DFT results

formula & symmetry & system & functional & remark & result \\
\hline
ReSTe & F$\bar{4}$3m & electron carriers & HSE06+SOC & - & thermopower S with 1e+18 carriers/cm³ at 900 K 212 μV/K; thermopower S with 1e+19 carriers/cm³ at 900 K 99 μV/K; thermopower S with 1e+20 carriers/cm³ at 900 K -278 μV/K; thermopower S with 1e+21 carriers/cm³ at 900 K -157 μV/K \\
Ag$_3$Cu$_5$ & Amm2 & - & MACE-MPA-0 (machine-learned potential) & - & lowest q = 0 optical phonon frequency ν$_{opt}$ (minus sign if imaginary) 50.97 cm-1 \\
C12H8MnN10 & P-1 & - & r2SCAN+rVV10 & - & second-order elastic constant C$_{24}$ -5.3 GPa; second-order elastic constant C$_{25}$ -4.3 GPa; second-order elastic constant C$_{26}$ 2.0 GPa; second-order elastic constant C$_{34}$ -4.0 GPa; second-order elastic constant C$_{35}$ -0.8 GPa; second-order elastic constant C$_{36}$ 2.6 GPa \\
CoPd$_2$ & Pnma & - & r2SCAN & - & minimum Co–Pd interatomic distance 2.60 angstrom \\
PtRhSr & Imma & - & r2SCAN & - & Bader volume averaged over Sr sites 16.5 Å3; Bader volume averaged over Rh sites 19.6 Å3; Bader volume averaged over Pt sites 21.9 Å3 \\
AgBa$_2$Pt & Amm2 & - & r2SCAN & - & Bader partial charge averaged over Ba sites 1.18 e; Bader partial charge averaged over Pt sites -1.48 e; Bader partial charge averaged over Ag sites -0.87 e \\
amorphous Ta40Zr40Ti20 oxide & - & - & r2SCAN with HSE06's shift & a learned potential made the glass & computed Tauc gap energy E$_T$ 4.54 eV; index of refraction (n) for 633 nm light 2.212 \\
Mn4SiB2 & C2/m & - & r2SCAN & the magnetic order is undecided & net magnetic moment μ 0.56 μ_B/atom \\
AgAs$_2$CaHgNa & P2$_1$/m & - & PBEsol & - & computed energy gap 0.00 eV \\
FeIn$_4$Mg & Pmma & - & r2SCAN & - & electric field gradient V$_{zz}$ at Mg -1.32 ×10²¹ V/m²; quadrupole asymmetry parameter for magnesium 0.59; magnitude of the Mg quadrupole coupling constant 6.36 MHz; highest pure quadrupole resonance frequency of magnesium 1.80 MHz; electric field gradient V$_{zz}$ at Fe -2.76 ×10²¹ V/m²; quadrupole asymmetry parameter for iron 0.73 \\
Mo & Im-3m & -0.8% biaxial strain in the (110) plane & HSE06 & - & mean density of states in a window of roughly ±0.2 eV centred on E$_F$ 0.444 states/eV per atom; average Fermi velocity 9.726 10⁵ m/s \\
FeMgP & Pnma & - & r2SCAN & - & electric field gradient V$_{zz}$ at P 0.81 ×10²¹ V/m²; quadrupole asymmetry parameter for phosphorus 0.18 \\
silicon disulfide (SiS$_2$) & Pna2$_1$ & +1.5% biaxial strain parallel to (001), zero out-of-plane strain & HISS & - & computed minimum direct band gap 4.931 eV; strain energy E$_s$ 2.189 meV per atom; mean in-plane normal stress in the tension-positive convention 1.022 GPa \\
Zn2SSe & P3m1 & +1.5% uniaxial strain along [0001] & Stillinger-Weber (force field) & - & strain energy E$_s$ 1.697 meV per atom; stress along the uniaxial loading direction (positive for tension) 1.763 GPa \\
CuCo2Br6 & C2/c & - & r2SCAN+U+rVV10 & - & electric field gradient V$_{zz}$ at Cu -12.8 ×10²¹ V/m²; quadrupole asymmetry parameter for copper 0.05; magnitude of the Cu quadrupole coupling constant 68.2 MHz; highest pure quadrupole resonance frequency of copper 34.1 MHz; electric field gradient V$_{zz}$ at Co 2.03 ×10²¹ V/m²; quadrupole asymmetry parameter for cobalt 0.22 \\
FeRbS$_2$ & C2/c & calculated at 300 K & r2SCAN+rVV10 & - & lattice thermal conductivity 2.0 W/(m·K); isotopically pure κ$_{ph}$ 2.1 W/(m·K); phonon thermal conductivity for a grain size of 100 nm 1.8 W/(m·K); thermal diffusivity of the lattice 1.4 mm²/s; constant-volume volumetric heat capacity ρc_v 1.46 MJ/(m³ K); anharmonic linewidth/frequency (heat-capacity-weighted, %) 2.7 \\